DFT results

MgZr8Al2Pb4N4 (space group Pm) | DFT-PBEsol | theoretical density 7.84 g cm⁻³ | energy above the lowest-energy combination of other phases 52 meV atom⁻¹ | total density of states (TDOS) at E_F 0.38 per eV per atom
Pt3Al (space group No. 139) | DFT (r2SCAN) | theoretical density 17.02 g cm⁻³ | average nearest-neighbor distance 2.750 angstrom | length of lattice vector a 3.951 angstrom | unit-cell parameter c 7.654 angstrom | mean distance between the platinum site and the 12 closest atoms 2.765 angstrom [measured: Pt3Al (phase not stated): density 17.453 g/cm³ (X-ray)]
Ga2VO4 (space group No. 74) | r2SCAN+U+rVV10 | theoretical density 5.82 g cm⁻³ | energy above the lowest-energy combination of other phases 43 meV atom⁻¹ | total density of states (TDOS) at E_F 0.05 per eV per atom
InNbO3 (space group No. 9) | DFT (r2SCAN) | theoretical density 5.64 g cm⁻³ | energy above the lowest-energy combination of other phases 52 meV atom⁻¹ | cohesive energy 5.77 eV atom⁻¹
melt-quenched amorphous 65.8TiO2-20.8Ta2O5-13.4Al2O3 (mol%) | r2SCAN+rVV10 (remark: a learned potential made the glass) | mass per unit volume 5.32 g cm⁻³
MnIn2AlO6 (space group No. 187) | DFT (r2SCAN) | theoretical density 6.04 g cm⁻³ | energy above the lowest-energy combination of other phases 27 meV atom⁻¹ | cohesive energy 5.11 eV atom⁻¹
RbAgSnBi2 (space group No. 62) | DFT (r2SCAN) | theoretical density 6.51 g cm⁻³ | energy above the lowest-energy combination of other phases 89 meV atom⁻¹ | cohesive energy 2.42 eV atom⁻¹ | total density of states (TDOS) at E_F 0.13 per eV per atom
Si2(CN2)N2 (space group No. 5), no spin | DFT (r2SCAN) | theoretical density 2.28 g cm⁻³ | cohesive energy 5.93 eV atom⁻¹
Eu3Cu2Se4 (space group No. 2) | DFT (r2SCAN) | theoretical density 6.58 g cm⁻³ | energy above the lowest-energy combination of other phases 34 meV atom⁻¹ | cohesive energy 4.32 eV atom⁻¹ | total density of states (TDOS) at E_F 0.92 per eV per atom
hexagonal InGaO3 (space group P63/mmc) | r2SCAN+rVV10 | theoretical density 6.76 g cm⁻³ | energy above the lowest-energy combination of other phases -6 meV atom⁻¹ | cohesive energy 4.88 eV atom⁻¹
CaAu4Cd2 (space group No. 139) | DFT (r2SCAN) | theoretical density 12.28 g cm⁻³ | energy above the lowest-energy combination of other phases -20 meV atom⁻¹ | total density of states (TDOS) at E_F 0.27 per eV per atom
LuPt2B (space group No. 180) | DFT (r2SCAN) | theoretical density 15.13 g cm⁻³ | energy above the lowest-energy combination of other phases -80 meV atom⁻¹ | cohesive energy 6.52 eV atom⁻¹ | total density of states (TDOS) at E_F 0.18 per eV per atom
pyrochlore gadolinium titanate | DFT (r2SCAN) | theoretical density 6.58 g cm⁻³ | energy above the lowest-energy combination of other phases -7 meV atom⁻¹ | cohesive energy 6.98 eV atom⁻¹ [measured: density 6660 kg/m³]
Nb5MoBiSb (space group No. 25) | DFT (r2SCAN) | theoretical density 10.05 g cm⁻³ | energy above the lowest-energy combination of other phases 78 meV atom⁻¹ | cohesive energy 5.48 eV atom⁻¹ | total density of states (TDOS) at E_F 0.39 per eV per atom
melt-quenched amorphous Ge29Ga28Te26Se17 | r2SCAN+rVV10 (remark: a learned potential made the glass) | mass per unit volume 5.19 g cm⁻³
melt-quenched amorphous 74.9ZnO·22.6SnO2·2.6In2O3 | r2SCAN+rVV10 (remark: a learned potential made the glass) | mass per unit volume 5.96 g cm⁻³
MoTe3O12 (space group P-1) | r2SCAN+rVV10 | theoretical density 6.04 g cm⁻³ | energy above the lowest-energy combination of other phases 25 meV atom⁻¹ | cohesive energy 4.24 eV atom⁻¹
RbPoO3 (space group Pm-3m) | DFT (r2SCAN) | theoretical density 7.30 g cm⁻³ | energy above the lowest-energy combination of other phases -19 meV atom⁻¹ | cohesive energy 3.51 eV atom⁻¹ | total density of states (TDOS) at E_F 0.17 per eV per atom
PtTa2Te2Se4 (space group C2/m) | r2SCAN+rVV10 | theoretical density 8.717 g cm⁻³ | average nearest-neighbor distance 2.563 angstrom | length of lattice vector a 13.18 angstrom | cell length b 3.435 angstrom | unit-cell parameter c 10.50 angstrom | lattice angle β of the conventional cell 115.3 degrees
C5H5NSe3 (space group P-1) | rVV10 | theoretical density 2.801 g cm⁻³ | average nearest-neighbor distance 1.341 angstrom | length of lattice vector a 3.958 angstrom | cell length b 6.737 angstrom | unit-cell parameter c 14.62 angstrom | average distance from the Se site to its first coordination shell 1.767 angstrom
TlMo3S3 (space group P63/m) | DFT (r2SCAN) | theoretical density 6.54 g cm⁻³ | energy above the lowest-energy combination of other phases -30 meV atom⁻¹ | cohesive energy 4.64 eV atom⁻¹
Sr2Ga2Se5 (space group No. 33) | DFT (r2SCAN) | theoretical density 4.67 g cm⁻³ | energy above the lowest-energy combination of other phases 33 meV atom⁻¹ | cohesive energy 3.89 eV atom⁻¹
melt-quenched amorphous 35.5Al2O3-55.1SiO2-9.4B2O3 (mol%) | r2SCAN+rVV10 (remark: a learned potential made the glass) | density (d) 2.602 g cm⁻³ | modulus of elasticity 86.964 GPa | average cation CN 4.068 | bond length averaged over all bonds 1.690 angstrom | formation energy per atom -2.987 eV atom⁻¹
SnZrSe3Te (space group No. 156) | r2SCAN+rVV10 | theoretical density 5.827 g cm⁻³ | average nearest-neighbor distance 2.739 angstrom | length of lattice vector a 3.855 angstrom | unit-cell parameter c 12.72 angstrom | mean distance between the tin site and the 6 closest atoms 2.723 angstrom
SrCu(SO3)2 (space group No. 15) | r2SCAN+U | theoretical density 3.68 g cm⁻³ | energy above the lowest-energy combination of other phases 163 meV atom⁻¹
Ca3MnAsF5 (space group No. 166) | r2SCAN+U | theoretical density 3.58 g cm⁻³ | energy above the lowest-energy combination of other phases 70 meV atom⁻¹
Y4BiSe4 (space group No. 87) | DFT (r2SCAN) | theoretical density 5.76 g cm⁻³ | energy above the lowest-energy combination of other phases 70 meV atom⁻¹ | cohesive energy 5.08 eV atom⁻¹ | total density of states (TDOS) at E_F 0.29 per eV per atom
barium metagermanate (space group No. 194) | r2SCAN+rVV10 | theoretical density 6.16 g cm⁻³ | energy above the lowest-energy combination of other phases 65 meV atom⁻¹ | cohesive energy 5.41 eV atom⁻¹ [measured: BaGeO3 (hexagonal): density 4.73 g/cm³]
Na4Fe(P3O9)2·2H2O (space group No. 2) | r2SCAN+U | theoretical density 2.46 g cm⁻³ | energy above the lowest-energy combination of other phases 25 meV atom⁻¹
Th3ZrO8 (space group No. 221) | DFT (r2SCAN) | theoretical density 9.23 g cm⁻³ | energy above the lowest-energy combination of other phases 87 meV atom⁻¹ | cohesive energy 7.85 eV atom⁻¹
Cu2HgGeSe2S2 (space group C2) | r2SCAN+rVV10 | theoretical density 6.10 g cm⁻³ | energy above the lowest-energy combination of other phases 20 meV atom⁻¹ | cohesive energy 3.41 eV atom⁻¹
NbPdTe5 (space group No. 51) | r2SCAN+rVV10 | theoretical density 6.77 g cm⁻³ | energy above the lowest-energy combination of other phases 20 meV atom⁻¹ | cohesive energy 3.78 eV atom⁻¹ | total density of states (TDOS) at E_F 0.24 per eV per atom